Computed values

Q: What does r²SCAN give for RhPtZnIn (space group F-43m)?
A: The permittivity at 633 nm (ε1) is -2.3 and the permittivity at 633 nm (ε2) is 15.